Computed values

| compound | space group | functional | result |
|---|---|---|---|
| ZnMoB4 | Immm | HSE06 | lowest zone-center optical phonon frequency (negative if imaginary) 77.62 cm⁻¹ |
| Al2In3As3P2 | R3m | r2SCAN | lowest zone-center optical phonon frequency (negative if imaginary) 36.14 cm⁻¹; average lattice thermal conductivity at 300 K 17.21 W m-1 K-1; κ_lat ⊥ c at 300 K 20.29 W m-1 K-1; isotopically pure lattice thermal conductivity κ_pure at 300 K, averaged over x, y and z 17.23 W m-1 K-1 |
| MgGa2 | R-3m | LDA | lowest zone-center optical phonon frequency (negative if imaginary) 139.4 cm⁻¹ |
| 1T-MnO2 | P-3m1 | r2SCAN+rVV10 | lowest zone-center optical phonon frequency (negative if imaginary) 448.2 cm⁻¹ |